Simulation summary

Ca2NpVO6 [P21/c], 237Np Mössbauer spectrum
functional: r2SCAN
chemical isomer shift of neptunium with respect to NpAl₂: -36 mm/s

LiAg2NpS4 [P2/m], 237Np Mössbauer spectrum
functional: r2SCAN
chemical isomer shift of neptunium with respect to NpAl₂: -13 mm/s

Na₂UNpN₄ [P2/m, #10], 237Np Mössbauer spectrum
functional: r2SCAN
chemical isomer shift of neptunium with respect to NpAl₂: -17 mm/s